Computed values

CrRhNi2 in F222, +2.4% biaxial strain in the (001) plane, other dimensions held
functional: DFT-r2SCAN
⟨dNN⟩: 2.598 angstrom
minimum first-shell coordination distance d_min of Cr: 2.595 angstrom
longest Cr–neighbour distance in the first coordination sphere: 2.616 angstrom

Ag2LaSrGe2 (11-20) in P-3m1, 9.1 Å thin film
functional: DFT-r2SCAN
⟨dNN⟩: 2.774 angstrom
extent of the slab's atomic coordinates along the surface normal: 6.824 angstrom
closest atom–atom distance: 2.563 angstrom

Zr3S3SeTe2 in Cm, (001) biaxial strain, ε∥ = +3%, ε⊥ = 0
functional: r²SCAN+D3(BJ)
⟨dNN⟩: 2.687 angstrom
minimum first-shell coordination distance d_min of Zr: 2.584 angstrom
longest Zr–neighbour distance in the first coordination sphere: 2.977 angstrom

AuRa2O3 (010) in Immm, 8.9 Å thin film
functional: DFT-r2SCAN
⟨dNN⟩: 2.248 angstrom
extent of the slab's atomic coordinates along the surface normal: 7.264 angstrom
closest atom–atom distance: 1.978 angstrom

Al4AsSb3 in Cm, on the lattice of Al4PSb3
functional: DFT-r2SCAN
⟨dNN⟩: 2.571 angstrom
⟨d⟩ from the As site to its 4 NNs: 2.526 angstrom

Pt3Rb2S4 (110) in Fmmm, 5.5 Å thin film
functional: DFT-r2SCAN
⟨dNN⟩: 2.489 angstrom
extent of the slab's atomic coordinates along the surface normal: 5.952 angstrom
closest atom–atom distance: 2.213 angstrom

Tl4HgS2 (100) in P-1, 7.8 Å thin film
functional: DFT-r2SCAN
⟨dNN⟩: 2.867 angstrom
extent of the slab's atomic coordinates along the surface normal: 6.420 angstrom
closest atom–atom distance: 2.756 angstrom

ordered CuTe0.5S0.5 in Cmc2_1, using the Ag2TeS cell parameters
functional: DFT-PBEsol
⟨dNN⟩: 2.352 angstrom
mean distance between the Cu site and its first-shell neighbors: 2.696 angstrom